Fe1 S2 (space group #12) / r2SCAN shifted to the HSE06 gap / calculated E_onset − Eg: 0.83 eV / direct optical absorption onset E_onset at 10 μm⁻¹: 2.81 eV / absorption coefficient at 589 nm from direct transitions: 0.00 per μm / ideal PCE at 0.5 μm absorber thickness (direct transitions only): 6.4 %
S3 Ta2 (space group #182) / r2SCAN shifted to the HSE06 gap / calculated E_onset − Eg: 0.54 eV / direct optical absorption onset E_onset at 10 μm⁻¹: 1.31 eV / absorption coefficient at 589 nm from direct transitions: 29 per μm / ideal PCE at 0.5 μm absorber thickness (direct transitions only): 9.5 %
wurtzite GeSi (space group #186) / r2SCAN shifted to the HSE06 gap / calculated E_onset − Eg: 1.37 eV / direct optical absorption onset E_onset at 10 μm⁻¹: 2.75 eV / absorption coefficient at 589 nm from direct transitions: 0.13 per μm / ideal PCE at 0.5 μm absorber thickness (direct transitions only): 5.6 %
Br8 Fe2 In1 (space group #8) / r2SCAN+U+rVV10 shifted to the HSE06 gap / calculated E_onset − Eg: 0.23 eV / absorption coefficient at 589 nm from direct transitions: 5.5 per μm / ideal PCE at 0.5 μm absorber thickness (direct transitions only): 24.0 %
Tl4Tb3ErS8 (space group R-3m) / r2SCAN+rVV10 shifted to the HSE06 gap (remark: 4f levels left out) / calculated E_onset − Eg: 1.19 eV / direct optical absorption onset E_onset at 10 μm⁻¹: 3.72 eV / absorption coefficient at 589 nm from direct transitions: 0.00 per μm / ideal PCE at 0.5 μm absorber thickness (direct transitions only): 1.6 %
Br8 In3 Tl3 V1 (space group #166) / r2SCAN+U+rVV10 shifted to the HSE06 gap / calculated E_onset − Eg: 0.48 eV / direct optical absorption onset E_onset at 10 μm⁻¹: 3.30 eV / absorption coefficient at 589 nm from direct transitions: 0.13 per μm / ideal PCE at 0.5 μm absorber thickness (direct transitions only): 13.6 %
CsKLi4Sb2 (space group Pmm2) / r2SCAN+rVV10 shifted to the HSE06 gap / calculated E_onset − Eg: 0.57 eV / direct optical absorption onset E_onset at 10 μm⁻¹: 2.38 eV / absorption coefficient at 589 nm from direct transitions: 2.6 per μm / ideal PCE at 0.5 μm absorber thickness (direct transitions only): 19.8 %
F4 Hg1 Pd1 (space group #14) / r2SCAN shifted to the HSE06 gap / calculated E_onset − Eg: 0.58 eV / direct optical absorption onset E_onset at 10 μm⁻¹: 3.47 eV / absorption coefficient at 589 nm from direct transitions: 0.00 per μm / ideal PCE at 0.5 μm absorber thickness (direct transitions only): 5.2 %
C₂₀H₂₂Mo₂N₂O₈ (space group #2) / r2SCAN+rVV10 shifted to the HSE06 gap / calculated E_onset − Eg: 0.01 eV / direct optical absorption onset E_onset at 10 μm⁻¹: 1.49 eV / absorption coefficient at 589 nm from direct transitions: 0.00 per μm / ideal PCE at 0.5 μm absorber thickness (direct transitions only): 14.5 %
Cs2CaCdBi2 (space group P-4m2) / r2SCAN shifted to the HSE06 gap + SOC / calculated E_onset − Eg: 0.24 eV / direct optical absorption onset E_onset at 10 μm⁻¹: 1.54 eV / absorption coefficient at 589 nm from direct transitions: 23 per μm / ideal PCE at 0.5 μm absorber thickness (direct transitions only): 5.2 %
Pb1 Ra1 Se2 (space group #25) / r2SCAN+rVV10 shifted to the HSE06 gap / calculated E_onset − Eg: 0.09 eV / direct optical absorption onset E_onset at 10 μm⁻¹: 2.29 eV / absorption coefficient at 589 nm from direct transitions: 3.9 per μm / ideal PCE at 0.5 μm absorber thickness (direct transitions only): 26.7 %
AuSn2SeS3 (space group R-3m) / r2SCAN+rVV10 shifted to the HSE06 gap / calculated E_onset − Eg: 0.84 eV / direct optical absorption onset E_onset at 10 μm⁻¹: 1.99 eV / absorption coefficient at 589 nm from direct transitions: 15 per μm / ideal PCE at 0.5 μm absorber thickness (direct transitions only): 6.7 %